DFT results

| Compound | Symmetry | Theory | Result |
|---|---|---|---|
| PbHgSnS$_3$ | P3m1, #156 | r²SCAN | unit-cell volume (6 atoms) 143.9 Å³ |
| Mn$_5$Co$_2$ | R-3m, #166 | r²SCAN | unit-cell volume (hexagonal axes) 267.5 Å³; number of formula units Z 3 |
| Ru$_3$CN$_2$ | Amm2, #38 | HSE06 | cell volume 127.6 Å³; number of formula units Z 2 |
| ScBSe$_3$ | I-4m2, #119 | PET-MAD-S 1.6 (machine-learned potential) | unit cell volume 206.5 Å³; number of atoms in the cell 10 |
| Mg$_2$ZnCdTe$_4$ | Pm, #6 | SevenNet-l3i5 (machine-learned potential) | volume of the conventional unit cell 270.3 Å³; number of formula units Z 1 |
| MgZrSiO$_5$ | Cc, #9 | MACE-MPA-0 (machine-learned potential) | unit cell volume 408.3 Å³; number of atoms in the cell 32 |
| Ca2LaYAl4Si4 | C2/m | r²SCAN+SOC | unit-cell volume 528.6 Å³; number of atoms in the cell 24 |
| RhRu$_5$ | P-6m2, #187 | PBEsol | unit cell volume 80.14 Å³; number of formula units Z 1 |
| hexagonal close-packed magnesium metal | - | r²SCAN+rVV10 | conventional cell volume 44.94 Å³; number of atoms in the cell 2; volume per atom 22.47 Å³ |
| Mg$_2$TeO$_5$ | Cmcm, #63 | r²SCAN | cell volume V 389.8 Å³; number of atoms in the cell 32 |
| CuO (copper(II) oxide) | Pnma, #62 | rVV10 | conventional cell volume 86.11 Å³; number of formula units Z 4 |
| NbSi2 | Cmcm | r²SCAN | cell volume (12 atoms) 180.2 Å³; volume per atom 15.01 Å³ |
| Mg$_2$SnGeSe$_6$ | R3, #146 | r²SCAN | unit cell volume (hexagonal axes) 707.2 Å³; number of formula units Z 3 |
| CsMgP | P4/nmm, #129 | HSE06 | volume of the conventional unit cell (Z = 2) 177.2 Å³; volume per atom 29.54 Å³ |
| zinc-blende tantalum monocarbide | - | LDA | conventional cell volume 108.7 Å³; number of atoms in the cell 8 |
| Ac$_6$Zn$_4$O$_{13}$ | Cm, #8 | r²SCAN+U | cell volume V (46 atoms) 681.3 Å³ |
| ScSnTe | P4/nmm, #129 | TM | unit-cell volume 146.3 Å³; number of formula units Z 2; volume per atom 24.38 Å³ |
| InGa$_3$Sb$_4$ | P-43m, #215 | WC | unit cell volume 245.2 Å³; number of formula units Z 1 |
| wurtzite magnesia | P6$_3$mc, #186 | RPBE | volume of the unit cell (Z = 2) 50.00 Å³ |
| SrV$_2$PdO$_8$ | P-3, #147 | r²SCAN+D3(BJ) | conventional cell volume (12 atoms) 156.6 Å³ |
| PtLiSi | F-43m, #216 | MACE-MPA-0 (machine-learned potential) | unit-cell volume (12 atoms) 187.0 Å³; volume per atom 15.58 Å³ |
| Cs(NH3)2NH2 | C2221 | r²SCAN+rVV10 | volume of the conventional unit cell 521.8 Å³; number of atoms in the cell 48; volume per atom 10.87 Å³ |
| PbSi$_7$C$_8$ | F-43m, #216 | PET-OMAD-S (machine-learned potential) | volume of the unit cell (64 atoms) 717.2 Å³ |
| SrMg$_3$Tl | P4/nmm, #129 | r²SCAN | unit cell volume (Z = 2) 274.9 Å³; volume per atom 27.49 Å³ |